Simulation summary

Calculations on Rb2TiSb2 [Ibam, No. 72] with r2SCAN+rVV10 yield a hull distance of 3 meV per atom, a cohesive energy of 3.01 eV per atom, a crystallographic density D_x of 3.84 g cm⁻³ and a formation energy E_f calculated with spin–orbit coupling (SOC) of -0.575 eV per atom. With DFT (r2SCAN), we obtain for ZrPdCu2 [Pmmn, No. 59] an unsigned quadrupole coupling constant (QCC) of Pd of 189 MHz, a frequency of the uppermost Pd NQR line of 53.8 MHz, a V_zz at the Cu nucleus of 1.57 ×10²¹ V/m², an EFG asymmetry parameter η at the Cu site of 0.11, an unsigned quadrupole coupling constant (QCC) of Cu of 8.35 MHz and a frequency of the uppermost Cu NQR line of 4.18 MHz. Calculations on the (101) face of löllingite (FeAs2) (As-terminated, with Fe beneath) with DFT (r2SCAN) yield a specific surface energy of 1.39 J/m². Calculations on Cd2SeS [P3m1, No. 156] with r2SCAN+rVV10 yield a calculated smallest direct band-gap energy E_g,dir of 1.19 eV. Calculations on LaZnAsN [R3m, No. 160] with DFT (r2SCAN) yield a La 5d contribution to N(E_F) in states per eV per La atom of 0.19, a La 4f contribution to N(E_F) in states per eV per La atom of 0.096, a Zn 3d contribution to N(E_F) in states per eV per Zn atom of 0.10, an As 4s contribution to N(E_F) in states per eV per As atom of 0.010, an As 4p contribution to N(E_F) in states per eV per As atom of 1.57 and a N 2p contribution to N(E_F) in states per eV per N atom of 1.06. Calculations on La2YPd4Ge3 [P-4m2, No. 115] with DFT (r2SCAN) yield a closest Pd–Ge contact distance of 2.49 Å, a closest Y–Pd contact distance of 2.80 Å and a closest La–Ge contact distance of 3.26 Å. Calculations on CaGa2N2 [P6_3/mmc, No. 194] with DFT (r2SCAN) yield a rigidity modulus of 103 GPa and a Young modulus of 246 GPa. With r2SCAN+U, we obtain for MnV(PO4)2F2 [P-1, No. 2] an E(VB) − E(VB−1) in the spin channel of the valence-band maximum of 0.15 eV.